{"formula": "Fe3GaTl2", "sg": "P4/mmm", "xc": "DFT-LDA", "cell volume V (Z = 1) [Å³]": 88.25}
{"formula": "PtSnGe", "sg": "F-43m, cubic", "xc": "r²SCAN", "cell volume (Z = 4) [Å³]": 246.2}
{"formula": "ZnHg4Se2Te3", "sg": "R3m, rhombohedral", "xc": "rev-vdW-DF2", "volume of the unit cell (hexagonal axes) [Å³]": 988.5, "number of formula units Z": 3}
{"formula": "Bi3Al5Se3", "sg": "Pmm2, orthorhombic", "xc": "PET-MAD-S 1.6 (machine-learned potential)", "unit cell volume [Å³]": 331.8, "number of atoms in the cell": 11}